Calculated properties

compound; space group; theory; result
Hg2Zn3Se4Te; R3m; PBEsol; "unit-cell volume (hexagonal axes) 780.0 Å³; number of atoms in the cell 30"
hexagonal diamond Sn; P63/mmc; PET-MAD-S 1.6 (machine-learned potential); unit-cell volume (4 atoms) 142.1 Å³
BaHfSe3; P2_1/c, No. 14; r2SCAN; unit-cell volume (20 atoms) 582.0 Å³
ScGa; Cmcm, No. 63; r2SCAN; unit-cell volume (8 atoms) 159.3 Å³
AmFeC2; Amm2, No. 38; r2SCAN; unit-cell volume (Z = 2) 104.8 Å³
B2 RuGa; -; MS2; "unit-cell volume (2 atoms) 26.76 Å³; volume per atom 13.38 Å³"
Rh7Ge; Fm-3m, No. 225; r2SCAN; "unit-cell volume (Z = 4) 440.3 Å³; volume per atom 13.76 Å³"
InGaN2; R3m; r2SCAN; unit-cell volume (hexagonal axes, 24 atoms) 322.9 Å³
Ca2RuIrGaSi; Pmm2; PBEsol; unit-cell volume (6 atoms) 121.1 Å³
MgZnGe; F-43m, No. 216; PET-OMAD-S (machine-learned potential); unit-cell volume (Z = 4) 221.4 Å³
Mg4Nb2O9; P-3c1; r²SCAN+rVV10; "unit-cell volume 320.4 Å³; number of formula units Z 2"
SiC; R3m, No. 160; r2SCAN; "unit-cell volume (hexagonal axes, Z = 18) 379.1 Å³; volume per atom 10.53 Å³"